Computed values

| Formula | Space group | Functional | Result |
|---|---|---|---|
| Sr$_{2}$GaO$_{3}$Cl | P4/nmm | r2SCAN | highest Γ-point phonon frequency without LO–TO splitting 647 cm⁻¹; position of the strongest IR band 303 cm⁻¹; relative contribution of the strongest band to the total infrared intensity 34 %; maximum IR mode intensity 1296 km/mol per formula unit; total integrated infrared absorption intensity per unit volume 34.55 km/mol per Å³ |
| Li2IrGe | F-43m | r2SCAN | highest Γ-point phonon frequency without LO–TO splitting 447 cm⁻¹; frequency of the lowest-lying optical mode 170 cm⁻¹; root mean square phonon frequency ω$_{rms}$ 296 cm⁻¹ |
| K$_{2}$PdAs$_{2}$ | Cmcm | r²SCAN+rVV10 | highest Γ-point phonon frequency without LO–TO splitting 287 cm⁻¹; Raman shift of the most intense peak 287 cm⁻¹; Raman scattering efficiency of the strongest peak above 50 cm⁻¹ 8438.5 10⁻⁹ per cm and steradian; combined scattering efficiency of all Raman peaks above 50 cm⁻¹ (longitudinal optical phonons omitted) 19985.1 10⁻⁹ per cm and steradian; area fraction of the strongest peak in the Raman spectrum 42 % |
| NaYSiO$_{4}$ (sodium yttrium orthosilicate) | Pnma | r2SCAN | highest Γ-point phonon frequency without LO–TO splitting 1035 cm⁻¹; scattering efficiency S of the strongest band at Raman shifts from 700 to 1400 cm⁻¹ 21.9 10⁻⁹ per cm and steradian; differential Raman cross-section per unit volume summed over all non-LO lines between 700 and 1400 cm⁻¹ 56.8 10⁻⁹ per cm and steradian; area of the dominant Raman band in the 700–1400 cm⁻¹ window normalised to the whole-spectrum area 17 % |
| double perovskite Ba$_{2}$LuNbO$_{6}$ | - | r2SCAN | highest Γ-point phonon frequency without LO–TO splitting 805 cm⁻¹; position of the strongest Raman peak between 120 and 400 cm⁻¹ 383 cm⁻¹; scattering efficiency S of the strongest band at Raman shifts from 120 to 400 cm⁻¹ 56.1 10⁻⁹ per cm and steradian; differential Raman cross-section per unit volume summed over all non-LO lines between 120 and 400 cm⁻¹ 56.1 10⁻⁹ per cm and steradian; area of the dominant Raman band in the 120–400 cm⁻¹ window normalised to the whole-spectrum area 16 % |
| ScOCl (scandium oxychloride) | P4/nmm | r2SCAN | highest Γ-point phonon frequency without LO–TO splitting 625 cm⁻¹; position of the strongest Raman peak between 120 and 400 cm⁻¹ 204 cm⁻¹; scattering efficiency S of the strongest band at Raman shifts from 120 to 400 cm⁻¹ 184.6 10⁻⁹ per cm and steradian; differential Raman cross-section per unit volume summed over all non-LO lines between 120 and 400 cm⁻¹ 320.7 10⁻⁹ per cm and steradian; area of the dominant Raman band in the 120–400 cm⁻¹ window normalised to the whole-spectrum area 47 % |
| LaAu$_{2}$Ge$_{2}$ | I4/mmm | r2SCAN | highest Γ-point phonon frequency without LO–TO splitting 249 cm⁻¹; frequency of the lowest-lying optical mode 13 cm⁻¹; vibrational frequency of lanthanum moving in phase with its own copies 85 cm⁻¹ |
| Sc$_{2}$Zr$_{5}$Ir$_{3}$ | P4/mbm | r2SCAN | highest Γ-point phonon frequency without LO–TO splitting 233 cm⁻¹; frequency of the lowest-lying optical mode 37 cm⁻¹; vibrational frequency of scandium moving in phase with its own copies 151 cm⁻¹ |
| ScI$_{2}$Cl | C2/m | r²SCAN+rVV10 | highest Γ-point phonon frequency without LO–TO splitting 307 cm⁻¹; position of the strongest Raman peak between 120 and 400 cm⁻¹ 195 cm⁻¹; scattering efficiency S of the strongest band at Raman shifts from 120 to 400 cm⁻¹ 312.2 10⁻⁹ per cm and steradian; differential Raman cross-section per unit volume summed over all non-LO lines between 120 and 400 cm⁻¹ 456.4 10⁻⁹ per cm and steradian; area of the strongest Raman peak at 120–400 cm⁻¹ normalized to the total area above 50 cm⁻¹ (LO phonons omitted) 19 % |
| K$_{2}$CoH$_{5}$ | P4/mmm | r2SCAN | highest Γ-point phonon frequency without LO–TO splitting 1785 cm⁻¹; position of the strongest IR band 1063 cm⁻¹; relative contribution of the strongest band to the total infrared intensity 58 %; maximum IR mode intensity 6892 km/mol per formula unit; total integrated infrared absorption intensity per unit volume 106.19 km/mol per Å³ |
| LiGeCl$_{3}$ | P6$_{3}$ | r2SCAN | highest Γ-point phonon frequency without LO–TO splitting 351 cm⁻¹; position of the strongest Raman peak between 120 and 400 cm⁻¹ 135 cm⁻¹; scattering efficiency S of the strongest band at Raman shifts from 120 to 400 cm⁻¹ 415.7 10⁻⁹ per cm and steradian; differential Raman cross-section per unit volume summed over all non-LO lines between 120 and 400 cm⁻¹ 1198.7 10⁻⁹ per cm and steradian; area of the dominant Raman band in the 120–400 cm⁻¹ window normalised to the whole-spectrum area 21 % |
| Cs$_{2}$SrCdBr$_{6}$ | P2$_{1}$/c | r²SCAN+rVV10 | highest Γ-point phonon frequency without LO–TO splitting 174 cm⁻¹; Raman shift of the most intense peak 174 cm⁻¹; Raman scattering efficiency of the strongest peak above 50 cm⁻¹ 21.1 10⁻⁹ per cm and steradian; combined scattering efficiency of all Raman peaks above 50 cm⁻¹ (longitudinal optical phonons omitted) 67.0 10⁻⁹ per cm and steradian; area of the strongest Raman peak normalized to the total area above 50 cm⁻¹ (LO phonons omitted) 31 % |
| GeF$_{2}$ (germanium difluoride) | P2$_{1}$2$_{1}$2$_{1}$ | r²SCAN+rVV10 | highest Γ-point phonon frequency without LO–TO splitting 549 cm⁻¹; position of the strongest Raman peak between 120 and 400 cm⁻¹ 149 cm⁻¹; scattering efficiency S of the strongest band at Raman shifts from 120 to 400 cm⁻¹ 27.5 10⁻⁹ per cm and steradian; differential Raman cross-section per unit volume summed over all non-LO lines between 120 and 400 cm⁻¹ 144.2 10⁻⁹ per cm and steradian; area of the dominant Raman band in the 120–400 cm⁻¹ window normalised to the whole-spectrum area 9 % |
| NaReO$_{4}$ (sodium perrhenate) | I4$_{1}$/a | r2SCAN | highest Γ-point phonon frequency without LO–TO splitting 991 cm⁻¹; position of the strongest Raman peak between 120 and 400 cm⁻¹ 339 cm⁻¹; scattering efficiency S of the strongest band at Raman shifts from 120 to 400 cm⁻¹ 98.9 10⁻⁹ per cm and steradian; differential Raman cross-section per unit volume summed over all non-LO lines between 120 and 400 cm⁻¹ 270.4 10⁻⁹ per cm and steradian; area of the dominant Raman band in the 120–400 cm⁻¹ window normalised to the whole-spectrum area 13 % |
| GdOsH$_{6}$ | R3m | r2SCAN | highest Γ-point phonon frequency without LO–TO splitting 2020 cm⁻¹; frequency of the lowest-lying optical mode -481 cm⁻¹ |
| LiTaH$_{4}$ | I4$_{1}$/amd | r2SCAN | highest Γ-point phonon frequency without LO–TO splitting 1760 cm⁻¹; frequency of the lowest-lying optical mode 124 cm⁻¹; vibrational frequency of hydrogen moving in phase with its own copies 1227 cm⁻¹ |